First-principles data

With r²SCAN shifted to the HSE06 gap, we obtain for Gd2Ta2O7Cl2 (C2/m) a long-wavelength refractive index of 2.09, an electronic contribution to the dielectric constant of 4.36, a RI at 589 nm of 2.13, a long-wavelength birefringence of 0.028, a Δn at 589 nm of 0.035 and an Abbe's number of 35.
Calculations on PdNb2O6 (C2/c) with r²SCAN shifted to the HSE06 gap yield a long-wavelength refractive index of 2.33, an electronic contribution to the dielectric constant of 5.42, a RI at 589 nm of 2.46, a long-wavelength birefringence of 0.260, a Δn at 589 nm of 0.364 and an Abbe's number of 9.9.
With r²SCAN+rVV10 shifted to the HSE06 gap, we obtain for BH3Se (Pmc2_1) a long-wavelength refractive index of 1.89, an electronic contribution to the dielectric constant of 3.57, a RI at 589 nm of 1.93, a long-wavelength birefringence of 0.284, a Δn at 589 nm of 0.315 and an Abbe's number of 32.
With r²SCAN+rVV10 shifted to the HSE06 gap, we obtain for Fr(NH3)2NH2 (C222_1) a long-wavelength refractive index of 1.63, an electronic contribution to the dielectric constant of 2.67, a RI at 589 nm of 1.66, a long-wavelength birefringence of 0.074, a Δn at 589 nm of 0.097 and an Abbe's number of 31.
Calculations on perovskite HoScO3 with r²SCAN shifted to the HSE06 gap yield a long-wavelength refractive index of 1.99, an electronic contribution to the dielectric constant of 3.96, a RI at 589 nm of 2.02, a long-wavelength birefringence of 0.050, a Δn at 589 nm of 0.053 and an Abbe's number of 46.
Calculations on LiCaUBr6 (P-31c) with r²SCAN+U shifted to the HSE06 gap yield a long-wavelength refractive index of 1.85, an electronic contribution to the dielectric constant of 3.43, a RI at 589 nm of 1.91, a long-wavelength birefringence of 0.017, a Δn at 589 nm of 0.017 and an Abbe's number of 19.
Calculations on Fr5PaO5 (C2/m) with r²SCAN+rVV10 shifted to the HSE06 gap yield a long-wavelength refractive index of 1.95, an electronic contribution to the dielectric constant of 3.81, a RI at 589 nm of 2.01, a long-wavelength birefringence of 0.105, a Δn at 589 nm of 0.137 and a direct absorption edge (α = 1 μm⁻¹) of 2.94 eV.
Calculations on Li2ThSnBr8 (P-1) with r²SCAN+rVV10 shifted to the HSE06 gap yield a long-wavelength refractive index of 1.97, an electronic contribution to the dielectric constant of 3.87, a RI at 589 nm of 2.04, a long-wavelength birefringence of 0.106, a Δn at 589 nm of 0.132 and an Abbe's number of 17.
With r²SCAN shifted to the HSE06 gap+SOC, we obtain for Tl2BiNpO6 (Fm-3m) a long-wavelength refractive index of 2.65, an electronic contribution to the dielectric constant of 7.05, a RI at 589 nm of 2.41, a direct absorption edge (α = 1 μm⁻¹) of 1.85 eV, a computed blueshift of the absorption onset from the bandgap of 0.07 eV and a direct absorption edge (α = 10 μm⁻¹) of 1.91 eV.
Calculations on C16H28O2S2Si4 (P-1) with r²SCAN+rVV10 shifted to the HSE06 gap yield a long-wavelength refractive index of 1.69, an electronic contribution to the dielectric constant of 2.86, a RI at 589 nm of 1.72, a long-wavelength birefringence of 0.190, a Δn at 589 nm of 0.218 and an Abbe's number of 29.
Calculations on double perovskite Sr2CdTeO6 with r²SCAN shifted to the HSE06 gap yield a long-wavelength refractive index of 1.92, an electronic contribution to the dielectric constant of 3.67, a RI at 589 nm of 1.95, a long-wavelength birefringence of 0.009, a Δn at 589 nm of 0.010 and an Abbe's number of 32.
Calculations on LiMn2(PO4)2 (P2_1) with r²SCAN+U shifted to the HSE06 gap yield a long-wavelength refractive index of 2.39, an electronic contribution to the dielectric constant of 5.73, a long-wavelength birefringence of 0.792, a Δn at 589 nm of 1.591, a direct absorption edge (α = 1 μm⁻¹) of 1.17 eV and a computed blueshift of the absorption onset from the bandgap of 0.28 eV.
With r²SCAN shifted to the HSE06 gap, we obtain for Gd3CmZr4O14 (R-3m) a long-wavelength refractive index of 2.04, an electronic contribution to the dielectric constant of 4.15, a RI at 589 nm of 2.07, a long-wavelength birefringence of 0.001, a Δn at 589 nm of 0.002 and an Abbe's number of 41.
With r²SCAN+rVV10 shifted to the HSE06 gap, we obtain for Rb3CaSn2Cl9 (P-3m1) a long-wavelength refractive index of 1.87, an electronic contribution to the dielectric constant of 3.48, a RI at 589 nm of 1.96, a long-wavelength birefringence of 0.000, a Δn at 589 nm of 0.003 and an Abbe's number of 10.
With r²SCAN+rVV10 shifted to the HSE06 gap, we obtain for KTl2PaBr8 (P2/m) a long-wavelength refractive index of 1.91, an electronic contribution to the dielectric constant of 3.66, a RI at 589 nm of 2.05, a long-wavelength birefringence of 0.090, a Δn at 589 nm of 0.123 and a direct absorption edge (α = 1 μm⁻¹) of 2.35 eV.
Calculations on Cs2NbF6 (C2/m) with r²SCAN shifted to the HSE06 gap yield a long-wavelength refractive index of 1.54, an electronic contribution to the dielectric constant of 2.38, a RI at 589 nm of 1.56, a long-wavelength birefringence of 0.024, a Δn at 589 nm of 0.029 and a direct absorption edge (α = 1 μm⁻¹) of 2.38 eV.
Calculations on Rb3Ho3ThTe8 (R-3m) with r²SCAN+rVV10 shifted to the HSE06 gap yield a long-wavelength refractive index of 2.50, an electronic contribution to the dielectric constant of 6.24, a RI at 589 nm of 2.85, a long-wavelength birefringence of 0.211, a Δn at 589 nm of 0.410 and a direct absorption edge (α = 1 μm⁻¹) of 2.57 eV.
Calculations on C17H15BrO4 (P-1) with r²SCAN+rVV10 shifted to the HSE06 gap yield a long-wavelength refractive index of 1.73, an electronic contribution to the dielectric constant of 3.01, a RI at 589 nm of 1.78, a long-wavelength birefringence of 0.262, a Δn at 589 nm of 0.300 and an Abbe's number of 24.
Calculations on CuMg30ZnO32 (P4/mmm) with r²SCAN shifted to the HSE06 gap yield a long-wavelength refractive index of 1.65, an electronic contribution to the dielectric constant of 2.73, a RI at 589 nm of 1.67, a long-wavelength birefringence of 0.015, a Δn at 589 nm of 0.018 and an Abbe's number of 74.
With r²SCAN+U shifted to the HSE06 gap, we obtain for CrSn2F11 (Iba2) a long-wavelength refractive index of 1.56, an electronic contribution to the dielectric constant of 2.45, a RI at 589 nm of 1.58, a long-wavelength birefringence of 0.020, a Δn at 589 nm of 0.021 and an Abbe's number of 57.
Calculations on NaYSiS4 (P21/m) with r²SCAN shifted to the HSE06 gap yield a long-wavelength refractive index of 2.20, an electronic contribution to the dielectric constant of 4.82, a RI at 589 nm of 2.28, a long-wavelength birefringence of 0.073, a Δn at 589 nm of 0.086 and an Abbe's number of 20.
Calculations on Tl3Tb2YS6 (C2/m) with r²SCAN+rVV10 shifted to the HSE06 gap yield a long-wavelength refractive index of 2.59, an electronic contribution to the dielectric constant of 6.70, a RI at 589 nm of 2.77, a long-wavelength birefringence of 0.077, a Δn at 589 nm of 0.097 and a direct absorption edge (α = 1 μm⁻¹) of 3.19 eV.
With r²SCAN+rVV10 shifted to the HSE06 gap, we obtain for ZrSe2Br2 (C2/m) a long-wavelength refractive index of 2.47, an electronic contribution to the dielectric constant of 6.09, a RI at 589 nm of 2.71, a long-wavelength birefringence of 0.209, a Δn at 589 nm of 0.262 and a direct absorption edge (α = 1 μm⁻¹) of 2.36 eV.
With r²SCAN+rVV10 shifted to the HSE06 gap, we obtain for C5H7I3N2 (P-1) a long-wavelength refractive index of 2.22, an electronic contribution to the dielectric constant of 4.91, a RI at 589 nm of 2.66, a long-wavelength birefringence of 0.964, a Δn at 589 nm of 1.802 and a direct absorption edge (α = 1 μm⁻¹) of 2.50 eV.